DFT results

Formula, Space group, Method, Result
Y2ZrIn, P4/mmm, r2SCAN, E_above_hull 128 meV/atom; cohesive energy 4.33 eV per atom; N(E_F) 0.66 per eV per atom; band value of the electronic specific heat coefficient 6.28 mJ/(mol K²); D_calc 5.78 g/cm^3
Ge2In2La3Pt4, #164, r2SCAN, E_above_hull 41 meV/atom; cohesive energy 5.32 eV per atom; N(E_F) 0.41 per eV per atom; band value of the electronic specific heat coefficient 10.8 mJ/(mol K²); D_calc 10.22 g/cm^3; ΔE_f with SOC -1.021 eV per atom
La6As3P2S, C2/m, r2SCAN+rVV10, E_above_hull 7 meV/atom; cohesive energy 5.69 eV per atom; N(E_F) 0.20 per eV per atom; band value of the electronic specific heat coefficient 5.6 mJ/(mol K²); D_calc 5.67 g/cm^3
Au2GeP2, #12, r2SCAN, E_above_hull 71 meV/atom; cohesive energy 3.60 eV per atom; N(E_F) 0.31 per eV per atom; band value of the electronic specific heat coefficient 3.60 mJ/(mol K²); D_calc 9.05 g/cm^3; ΔE_f with SOC -0.106 eV per atom
BaMgAu2Al2, P-3m1, r2SCAN, E_above_hull 0.0 meV/atom; cohesive energy 3.59 eV per atom; N(E_F) 0.35 per eV per atom; band value of the electronic specific heat coefficient 4.98 mJ/(mol K²); D_calc 7.27 g/cm^3; ΔE_f with SOC -0.647 eV per atom
Al5CaMg7, #44, r2SCAN, E_above_hull 24 meV/atom; cohesive energy 2.53 eV per atom; N(E_F) 0.37 per eV per atom; band value of the electronic specific heat coefficient 11.4 mJ/(mol K²); D_calc 2.11 g/cm^3
Ta2V3Pt, P63/mmc, r2SCAN, E_above_hull 0.0 meV/atom; cohesive energy 6.33 eV per atom; N(E_F) 0.80 per eV per atom; band value of the electronic specific heat coefficient 11.34 mJ/(mol K²); D_calc 12.97 g/cm^3; ΔE_f with SOC -0.409 eV per atom
Cu2In2Pd2TiZr, #115, r2SCAN, E_above_hull 11 meV/atom; cohesive energy 4.36 eV per atom; N(E_F) 0.42 per eV per atom; band value of the electronic specific heat coefficient 8.00 mJ/(mol K²); D_calc 8.96 g/cm^3
Sc2Zn5Ga, Cmcm, r2SCAN, E_above_hull 52 meV/atom; cohesive energy 2.66 eV per atom; N(E_F) 0.48 per eV per atom; band value of the electronic specific heat coefficient 8.96 mJ/(mol K²); D_calc 6.01 g/cm^3
Cu2GaNi6, #136, r2SCAN, E_above_hull 58 meV/atom; cohesive energy 4.35 eV per atom; N(E_F) 0.86 per eV per atom; band value of the electronic specific heat coefficient 18.36 mJ/(mol K²); D_calc 9.26 g/cm^3
MnCl6F2, C2/m, r2SCAN+rVV10, E_above_hull 106 meV/atom; cohesive energy 2.52 eV per atom; N(E_F) 0.39 per eV per atom; band value of the electronic specific heat coefficient 8.28 mJ/(mol K²); D_calc 2.63 g/cm^3
Au8GaMn2, #12, r2SCAN, E_above_hull 45 meV/atom; cohesive energy 3.51 eV per atom; N(E_F) 0.28 per eV per atom; band value of the electronic specific heat coefficient 7.4 mJ/(mol K²); D_calc 15.59 g/cm^3; ΔE_f with SOC -0.181 eV per atom
Pt2Y3Zn4, #12, r2SCAN, E_above_hull 41 meV/atom; cohesive energy 4.09 eV per atom; N(E_F) 0.61 per eV per atom; band value of the electronic specific heat coefficient 13.05 mJ/(mol K²); D_calc 8.59 g/cm^3; ΔE_f with SOC -0.796 eV per atom
AgBa8Pd3, #166, r2SCAN+rVV10, E_above_hull 19 meV/atom; cohesive energy 3.19 eV per atom; N(E_F) 0.63 per eV per atom; band value of the electronic specific heat coefficient 17.8 mJ/(mol K²); D_calc 4.66 g/cm^3
IrMnRuSi, #216, r2SCAN, E_above_hull 10 meV/atom; cohesive energy 5.91 eV per atom; N(E_F) 0.36 per eV per atom; band value of the electronic specific heat coefficient 3.40 mJ/(mol K²); D_calc 11.97 g/cm^3; ΔE_f with SOC -0.574 eV per atom
AuTa2, #139, r2SCAN, E_above_hull 42 meV/atom; cohesive energy 6.55 eV per atom; N(E_F) 0.54 per eV per atom; band value of the electronic specific heat coefficient 3.78 mJ/(mol K²); D_calc 17.62 g/cm^3; ΔE_f with SOC -0.129 eV per atom
In2SbSe, #123, r2SCAN+rVV10, E_above_hull 65 meV/atom; cohesive energy 3.06 eV per atom; N(E_F) 0.29 per eV per atom; band value of the electronic specific heat coefficient 2.76 mJ/(mol K²); D_calc 6.85 g/cm^3; ΔE_f with SOC -0.362 eV per atom
BaGaSc, #129, r2SCAN, E_above_hull 14 meV/atom; cohesive energy 3.42 eV per atom; N(E_F) 0.16 per eV per atom; band value of the electronic specific heat coefficient 1.11 mJ/(mol K²); D_calc 4.52 g/cm^3
Mn5MoTa6, #65, r2SCAN, E_above_hull 36 meV/atom; cohesive energy 5.90 eV per atom; N(E_F) 0.45 per eV per atom; band value of the electronic specific heat coefficient 12.8 mJ/(mol K²); D_calc 13.84 g/cm^3; ΔE_f with SOC -0.115 eV per atom
In3PtSc4, #123, r2SCAN, E_above_hull 42 meV/atom; cohesive energy 4.36 eV per atom; N(E_F) 0.65 per eV per atom; band value of the electronic specific heat coefficient 12.24 mJ/(mol K²); D_calc 7.00 g/cm^3; ΔE_f with SOC -0.730 eV per atom
O12P3Zr2, #167, r2SCAN, E_above_hull 61 meV/atom; cohesive energy 6.07 eV per atom; N(E_F) 0.48 per eV per atom; band value of the electronic specific heat coefficient 19.4 mJ/(mol K²); D_calc 2.92 g/cm^3
AuBa4Ir, #140, r2SCAN, E_above_hull 27 meV/atom; cohesive energy 3.50 eV per atom; N(E_F) 0.50 per eV per atom; band value of the electronic specific heat coefficient 7.08 mJ/(mol K²); D_calc 6.71 g/cm^3; ΔE_f with SOC -0.372 eV per atom
Cu2NbTi2Zn2, #12, r2SCAN, E_above_hull 77 meV/atom; cohesive energy 3.90 eV per atom; N(E_F) 0.56 per eV per atom; band value of the electronic specific heat coefficient 9.31 mJ/(mol K²); D_calc 7.28 g/cm^3
Cu2Pd5Sc, #55, r2SCAN, E_above_hull 60 meV/atom; cohesive energy 4.47 eV per atom; N(E_F) 0.25 per eV per atom; band value of the electronic specific heat coefficient 4.80 mJ/(mol K²); D_calc 10.03 g/cm^3